Computed values

r2SCAN+rVV10 run on non-crystalline (SiO2)0.515(Y2O3)0.156(ZrO2)0.287(B2O3)0.042 (remark: a learned potential made the glass; this method failed its lab check; its conductivities tend to be low) finished: Allen-Feldman thermal conductivity at 300 K = 0.764 W/m·K, thermal diffusivity at 300 K = 0.356 mm²/s
r2SCAN+rVV10 run on non-crystalline (Ta2O5)0.587(GeO2)0.413 (remark: a learned potential made the glass; this method failed its lab check; its conductivities tend to be low) finished: Allen-Feldman thermal conductivity at 300 K = 0.638 W/m·K, thermal diffusivity at 300 K = 0.297 mm²/s
r2SCAN+rVV10 run on amorphous Sb29Ge21In10Se40 (remark: a learned potential made the glass; this method failed its lab check; its conductivities tend to be low) finished: Allen-Feldman thermal conductivity at 300 K = 0.177 W/m·K, thermal diffusivity at 300 K = 0.126 mm²/s
r2SCAN+rVV10 run on amorphous Ti71Al20Nb9 oxide (remark: a learned potential made the glass; this method failed its lab check; its conductivities tend to be low) finished: Allen-Feldman thermal conductivity at 300 K = 1.22 W/m·K, thermal diffusivity at 300 K = 0.468 mm²/s
r2SCAN+rVV10 run on non-crystalline Si60H21N19 (density 2.312 g/cm³) (remark: a learned potential made the glass; this method failed its lab check; its conductivities tend to be low) finished: Allen-Feldman thermal conductivity at 300 K = 0.662 W/m·K, thermal diffusivity at 300 K = 0.364 mm²/s
r2SCAN+rVV10 run on non-crystalline Si62N38 (density 2.332 g/cm³) (remark: a learned potential made the glass; this method failed its lab check; its conductivities tend to be low) finished: Allen-Feldman thermal conductivity at 300 K = 0.862 W/m·K, thermal diffusivity at 300 K = 0.510 mm²/s
r2SCAN+rVV10 run on amorphous Si24Se76 (remark: a learned potential made the glass; this method failed its lab check; its conductivities tend to be low) finished: Allen-Feldman thermal conductivity at 300 K = 0.139 W/m·K, thermal diffusivity at 300 K = 0.117 mm²/s
r2SCAN+rVV10 run on amorphous Nb57Ti37Ta6 oxide (remark: a learned potential made the glass; this method failed its lab check; its conductivities tend to be low) finished: Allen-Feldman thermal conductivity at 300 K = 0.905 W/m·K, thermal diffusivity at 300 K = 0.387 mm²/s
r2SCAN+rVV10 run on non-crystalline Ge49Te11Se40 (at.%) (remark: a learned potential made the glass; this method failed its lab check; its conductivities tend to be low) finished: Allen-Feldman thermal conductivity at 300 K = 0.193 W/m·K, thermal diffusivity at 300 K = 0.133 mm²/s
r2SCAN+rVV10 run on amorphous Si75Al25 oxide (remark: a learned potential made the glass; this method failed its lab check; its conductivities tend to be low) finished: Allen-Feldman thermal conductivity at 300 K = 0.918 W/m·K, thermal diffusivity at 300 K = 0.533 mm²/s
r2SCAN+rVV10 run on non-crystalline SnO2–In2O3–Ga2O3 (55.1 mol% SnO2, 25.4 mol% In2O3, 19.6 mol% Ga2O3) (remark: a learned potential made the glass; this method failed its lab check; its conductivities tend to be low) finished: Allen-Feldman thermal conductivity at 300 K = 0.814 W/m·K, thermal diffusivity at 300 K = 0.323 mm²/s
r2SCAN+rVV10 run on non-crystalline Si73N27 (density 2.443 g/cm³) (remark: a learned potential made the glass; this method failed its lab check; its conductivities tend to be low) finished: Allen-Feldman thermal conductivity at 300 K = 0.808 W/m·K, thermal diffusivity at 300 K = 0.459 mm²/s
r2SCAN+rVV10 run on non-crystalline (Nb2O5)0.613(HfO2)0.387 (remark: a learned potential made the glass; this method failed its lab check; its conductivities tend to be low) finished: Allen-Feldman thermal conductivity at 300 K = 0.722 W/m·K, thermal diffusivity at 300 K = 0.335 mm²/s
r2SCAN+rVV10 run on non-crystalline (Al2O3)0.467(La2O3)0.28(Y2O3)0.121(TiO2)0.131 (remark: a learned potential made the glass; this method failed its lab check; its conductivities tend to be low) finished: Allen-Feldman thermal conductivity at 300 K = 0.846 W/m·K, thermal diffusivity at 300 K = 0.377 mm²/s
r2SCAN+rVV10 run on non-crystalline (Ta2O5)0.76(Bi2O3)0.24 (remark: a learned potential made the glass; this method failed its lab check; its conductivities tend to be low) finished: Allen-Feldman thermal conductivity at 300 K = 0.598 W/m·K, thermal diffusivity at 300 K = 0.280 mm²/s
r2SCAN+rVV10 run on amorphous Hf51Zr25Al14Ti10 oxide (remark: a learned potential made the glass; this method failed its lab check; its conductivities tend to be low) finished: Allen-Feldman thermal conductivity at 300 K = 0.911 W/m·K, thermal diffusivity at 300 K = 0.352 mm²/s